## rhombohedral MgCaO₂ (R3̄m)
r²SCAN results
volume of the conventional unit cell (hexagonal axes): 137.8 Å³
number of atoms in the cell: 12

## cubic neodymium nitride (Fm3̄m)
DFT-LDA results
volume of the conventional unit cell (8 atoms): 130.6 Å³
volume per atom: 16.32 Å³

## orthorhombic K₃Ta₂TcO₈F (Cmcm)
r²SCAN results
volume of the conventional unit cell: 1561 Å³
number of atoms in the cell: 120

## ferroelectric lithium niobate (R3c)
SevenNet-0+D3(BJ) (machine-learned potential) results
volume of the conventional unit cell (hexagonal axes): 322.8 Å³
number of atoms in the cell: 30

## hexagonal ZrNiSb (P6₃mc)
r²SCAN results
volume of the conventional unit cell: 110.2 Å³
number of formula units Z: 2

## triclinic Cd₄Zn₂Se₂Te₃S (P1)
Stillinger-Weber (force field) results
volume of the conventional unit cell: 339.7 Å³
number of formula units Z: 1
volume per atom: 28.31 Å³

## tetragonal NbV₄C₄ (I4/m)
GGA-PBEsol results
volume of the conventional unit cell (Z = 2): 181.8 Å³

## monoclinic Ti₄O₆NF (Cm)
r2SCAN+U results
volume of the conventional unit cell: 258.7 Å³
number of formula units Z: 2

## PdV2F12 (P21)
r2SCAN+U+rVV10 results
volume of the conventional unit cell (Z = 2): 371.1 Å³
volume per atom: 12.37 Å³

## monoclinic Zr₄CN₂O (P2/m)
MACE-MPA-0 (machine-learned potential) results
volume of the conventional unit cell: 99.92 Å³
number of formula units Z: 1

## orthorhombic GaAl₄P₃As₂ (Imm2)
GGA-PBE results
volume of the conventional unit cell: 438.0 Å³
number of atoms in the cell: 20

## triclinic Y₇Te₈I₅ (P1)
r2SCAN+rVV10 results
volume of the conventional unit cell (Z = 1): 746.0 Å³

## monoclinic InGa₃As₄ (Cm)
optB88-vdW results
volume of the conventional unit cell: 409.0 Å³
number of formula units Z: 2

## monoclinic BaGa₂SiO₆ (C2/c)
r²SCAN results
volume of the conventional unit cell (Z = 4): 588.0 Å³

## tetragonal Mg₂PbP₂ (P4̄m2)
r²SCAN results
volume of the conventional unit cell (Z = 1): 109.8 Å³
volume per atom: 21.96 Å³

## Ba4MgCdSn2 (R-3m)
GGA-PBE results
volume of the conventional unit cell (hexagonal axes): 926.7 Å³
number of atoms in the cell: 24

## GaSbS4 (P2/m)
r2SCAN+rVV10 results
volume of the conventional unit cell: 128.1 Å³
number of formula units Z: 1

## monoclinic La₂Ag₃Zn (Cm)
r²SCAN results
volume of the conventional unit cell: 286.1 Å³
number of formula units Z: 2

## Cs3Bi (Fm-3m)
GGA-PBE results
volume of the conventional unit cell (Z = 4): 862.2 Å³

## monoclinic Ag₃AuZn (C2/c)
PET-OMat-S (machine-learned potential) results
volume of the conventional unit cell (Z = 4): 345.0 Å³
volume per atom: 17.25 Å³

## tetragonal SnGeN₂ (I4̄2d)
r²SCAN results
volume of the conventional unit cell (16 atoms): 232.1 Å³

## tetragonal CaLa₅In₂ (I4/mmm)
r²SCAN results
volume of the conventional unit cell: 524.0 Å³
number of atoms in the cell: 16
volume per atom: 32.75 Å³

## bassanite (Ca₂(SO₄)₂·H₂O) (C2)
r²SCAN results
volume of the conventional unit cell (Z = 6): 1051 Å³

## monoclinic BaRh₂Ga₅ (C2/m)
HSE results
volume of the conventional unit cell: 319.0 Å³
number of atoms in the cell: 16

## perovskite calcium zirconium sulfide (Pnma)
SevenNet-l3i5 (machine-learned potential) results
volume of the conventional unit cell: 449.3 Å³
number of atoms in the cell: 20

## ZrTaHf2 (Fm-3m)
r²SCAN results
volume of the conventional unit cell (16 atoms): 336.0 Å³

## trigonal GaTiTe₃Cl (P3̄m1)
r2SCAN+D4 results
volume of the conventional unit cell (Z = 2): 356.9 Å³

## trigonal GaYP₂ (P3m1)
MACE-MPA-0 (machine-learned potential) results
volume of the conventional unit cell: 103.6 Å³
number of formula units Z: 1

## orthorhombic KNiUSe₃ (Cmcm)
r2SCAN+rVV10 results
volume of the conventional unit cell: 607.9 Å³
number of atoms in the cell: 24

## Li4MgCdCo2N4 (Pm)
GGA-PBEsol results
remark: not the ground state; doubtful: it relaxed to a cell whose proportions differ from the given one's by over 8%
volume of the conventional unit cell: 118.6 Å³
number of formula units Z: 1
volume per atom: 9.883 Å³

## orthorhombic LaNb₃O₉ (Pmma)
GGA-PBEsol results
volume of the conventional unit cell (Z = 4): 721.8 Å³

## WMoCr2 (Fm-3m)
r²SCAN results
volume of the conventional unit cell (16 atoms): 218.1 Å³
volume per atom: 13.63 Å³